Computed values

Compound  Symmetry  Theory  Result
MnRhS₄Ti  Cm, no. 8  HSE06  calculated Eg 0.00 eV
Ag₂Ba₅O₁₄P₂Te  R3̄m, no. 166  HSE06  calculated direct gap Eg^dir 3.50 eV; calculated SOC-corrected band gap 3.45 eV